Computed values

PET-OMAD-S (machine-learned potential) run on ScAlN2 (R3m) finished: S(298.15 K) = 53.88 J/(mol K)
r2SCAN run on 4H-SiC, pressure: 5 GPa finished: S(298.15 K) = 15.874 J/(mol K); vs lab value: SiC (phase not stated) at ambient pressure: standard entropy 16.6 J/(mol K) (298 K)
r2SCAN run on Ba2SrS3 (P-3m1) finished: S(298.15 K) = 226.02 J/(mol K)
PBEsol run on Pb2CdSe3 (P-3m1) finished: S(298.15 K) = 292.92 J/(mol K)
r2SCAN run on GaB2NAs2 (P3m1) finished: S(298.15 K) = 97.44 J/(mol K)
r2SCAN run on SrAl2P2 (P63/mmc) finished: S(298.15 K) = 128.60 J/(mol K)
PBEsol run on PtCu3 (P63/mmc) finished: S(298.15 K) = 137.24 J/(mol K)
PBEsol run on InGaPAs (P3m1) finished: S(298.15 K) = 132.08 J/(mol K)
PET-OMAD-S (machine-learned potential) run on CuSiSbS (R3m) finished: S(298.15 K) = 128.80 J/(mol K)
PET-OMAD-S (machine-learned potential) run on Hf2S (P-3m1) finished: S(298.15 K) = 101.52 J/(mol K)
PBEsol run on MgS (P63mc), started as P63mc finished: S(298.15 K) = 52.02 J/(mol K); vs lab value: MgS (cubic, Fm-3m): standard entropy 50.3 J/(mol K) (298 K)
PET-OMAD-S (machine-learned potential) run on ZrAlC2 (P4/mmm) finished: S(298.15 K) = 73.64 J/(mol K)
r2SCAN run on ordered Si0.5Ge0.5 (P-6m2) finished: S(298.15 K) = 24.76 J/(mol K)
PET-OMAD-S (machine-learned potential) run on CaAgP (P63/mmc) finished: S(298.15 K) = 105.45 J/(mol K)
r2SCAN run on RuRhGa2 (P4/mmm) finished: S(298.15 K) = 127.52 J/(mol K)
PBEsol run on InB2N2P (I-4m2) finished: S(298.15 K) = 81.96 J/(mol K)
PBEsol run on NbMo3 (P4/mmm) finished: S(298.15 K) = 113.88 J/(mol K)
PBEsol run on layered hexagonal MgMoN2, pressure: 3 GPa finished: S(298.15 K) = 48.00 J/(mol K)
PET-OMAD-S (machine-learned potential) run on LuSc3N4 (P4/mmm) finished: S(298.15 K) = 138.48 J/(mol K)
r2SCAN run on BaIn2P2 (R-3m) finished: S(298.15 K) = 181.05 J/(mol K)
r2SCAN run on LuRhH6 (R-3m) finished: S(298.15 K) = 119.44 J/(mol K)
r2SCAN run on VS (P-6m2) finished: S(298.15 K) = 39.30 J/(mol K); vs lab value: VS (B8, P63/mmc): standard entropy 60.7 J/(mol K) (298 K)
PET-OMAD-S (machine-learned potential) run on BaAg2Te2 (I4/mmm) finished: S(298.15 K) = 258.95 J/(mol K)
PBEsol run on ordered Hf0.5Zr0.5B2 (P6/mmm) finished: S(298.15 K) = 38.43 J/(mol K)